Within r2SCAN meta-GGA, NaBaRh4P4 in Cmmm is found to have a unscreened plasma energy of free electrons of 3.35 eV, a least unscreened plasma energy over polarisations of 2.93 eV, a lowest plasmon of 14.22 eV, a sunlight absorbed by an opaque piece of 54 %, a daylight through a 10 nm film of 39 % and a width of hyperbolic range of 0.00 eV.
Within r2SCAN meta-GGA, tetragonal Ca$_{2}$MgAg$_{3}$Ga$_{4}$ in P$\bar{4}$m2 is found to have a unscreened plasma energy of free electrons of 6.25 eV, a least unscreened plasma energy over polarisations of 5.44 eV, a lowest plasmon of 11.83 eV, a plasmonic quality −ε1/ε2 at 633 nm of 2.0, a sunlight absorbed by an opaque piece of 25 % and a daylight through a 10 nm film of 47 %.
hexagonal CaNi$_{2}$H$_{6}$ in P6/mmm was studied in r2SCAN meta-GGA, where its unscreened plasma energy of free electrons equals 3.49 eV, its plasmonic quality −ε1/ε2 at 633 nm equals 0.02, its sunlight absorbed by an opaque piece equals 62 %, its daylight through a 10 nm film equals 73 % and its width of hyperbolic range equals 0.00 eV.
Within r2SCAN meta-GGA, tetragonal ScPt$_{5}$Al$_{2}$ in I4/mmm is found to have a unscreened plasma energy of free electrons of 4.18 eV, a least unscreened plasma energy over polarisations of 3.87 eV, a sunlight absorbed by an opaque piece of 45 %, a daylight through a 10 nm film of 18 % and a mean interband ε2 from 800 to 2500 nm of 25.